Calculated properties

Compound	Space group	Functional	Remark	Result
Pb7S2Se2Te3	P-1	r²SCAN-L	-	theoretical band gap E_g 0.74 eV
CuAl on InGaP2(001)	-	r²SCAN with HSE06 band edges	this method failed its lab check	φ_Bn 0.66 eV; φ_Bp 1.08 eV
wurtz-stannite Ag2MnSnS4	-	r2SCAN	-	net magnetic moment μ 0.00 μ_B/atom
Pd8As2Te	#12	r2SCAN	-	worst-axis resistivity scaling figure of merit ρ_0 × λ 28.8 ×10⁻¹⁶ Ω m²